We ran r²SCAN on Ba<sub>2</sub>O<sub>5</sub>Sb in Pnma and found that its calculated band gap with spin-orbit coupling is 0.00 eV.
We ran r²SCAN on Ag<sub>2</sub>Zn<sub>3</sub> in I4/mmm (remark: metallic, and in good metals electrons carry most of the heat) and found that its bulk over shear modulus is 4.31, its longitudinal sound speed is 3.89 km/s, its transverse sound speed is 1.64 km/s, its mean sound speed is 1.85 km/s, its Debye temperature is 222 K and its minimum lattice thermal conductivity is 0.65 W/(m K).
When MgMn2O4 in Imma (at 600 K) is calculated with r²SCAN+U, the lattice thermal conductivity (a) is 9.6 W/(m K), the lattice thermal conductivity (b) is 7.3 W/(m K) and the lattice thermal conductivity (c) is 7.5 W/(m K).
When C<sub>14</sub>H<sub>14</sub>O<sub>2</sub>S<sub>2</sub> in P-1 is calculated with r²SCAN+rVV10, the electron mass (at 4° from [101]) is 3.8 m_e, the electron mass (at 19° from [1−1−1]) is 10 m_e and the electron mass (at 29° from [110]) is 19 m_e.
When Ta2V2WFe in P4mm is calculated with GGA-PBEsol, the net magnetic moment is 0.04 μB/atom.
We ran PET-OMat-S (machine-learned potential) on Br<sub>2</sub>Cl<sub>4</sub>Tl<sub>2</sub>Zr in C2/m and found that its formation energy is -1.60 eV/atom.
When a neutral Ti vacancy (site 2 of 3) in Ti5Pt3Ni2Ge5 in C2 (30-atom cell, from the pure elements) is calculated with GGA-PBEsol, the formation energy is 4.13 eV.
When the (10-11) surface plane of AuCaSb in P6<sub>3</sub>/mmc (outermost layer half a plane of Ca, subsurface Au) is calculated with r²SCAN, the surface energy is 0.58 J/m2.
When Ca3TeO6 in R-3 is calculated with r²SCAN, the formation energy is -2.62 eV/atom.
We ran r²SCAN on AgCKO<sub>3</sub> in Ibca and found that its electron Frohlich coupling is 4.30, its electron polaron binding is 169 meV, its electron polaron mass is 6.3 m_e, its hole Frohlich coupling is 5.69 and its mean longitudinal polar phonon is 37 meV.
When Tc2N in P63/mmc is calculated with HSE06, the calculated band gap is 0.00 eV.
We ran r²SCAN on MnNi2AuN in P4/mmm and found that its interband ε2 (0.5 eV) is 39, its interband ε2 (0.75 eV) is 30, its interband ε2 (1 eV) is 28, its interband ε2 (1.25 eV) is 24, its interband ε2 (1.5 eV) is 22 and its interband ε2 (2 eV) is 18.